Mg2ZnO3 (Cmc21) was studied in DFT-HSE06, where its unit-cell volume equals 284.2 Å³ and its number of formula units Z equals 4.